Calculated properties

Within DFT-r2SCAN, KAlSiO4 in I-4 (+3.6% isotropic strain within the (110) plane) is found to have a unit-cell edge length c of 7.867 Å, a calculated density of 2.334 g/cc, a mean nearest-neighbour distance of 1.816 Å, a minimum first-shell distance around O of 1.623 Å, a longest center-to-vertex distance in the O coordination polyhedron of 1.754 Å and an εzz (z normal to the (110) plane) of -2.537 %. When unstrained KAlSiO4 (kalsilite, P63) is measured, the density is 2.618 g/cm³ (X-ray density).
Within DFT-r2SCAN, NiAuSn in I4/mmm (-0.75% uniaxial strain along [100]) is found to have a unit-cell edge length c of 12.58 Å, a calculated density of 12.03 g/cc, a mean nearest-neighbour distance of 2.673 Å, a minimum first-shell distance around Ni of 2.653 Å, a longest center-to-vertex distance in the Ni coordination polyhedron of 2.866 Å and an average lateral strain of 0.258 %.
Within DFT-r2SCAN, CeLaCd3Pb3 in P-4m2 (+2.4% isotropic strain within the (100) plane) is found to have a unit-cell edge length c of 9.799 Å, a calculated density of 9.243 g/cc, a mean nearest-neighbour distance of 3.342 Å, a minimum first-shell distance around Pb of 3.340 Å, a longest center-to-vertex distance in the Pb coordination polyhedron of 3.524 Å and an εzz (z normal to the (100) plane) of -2.391 %.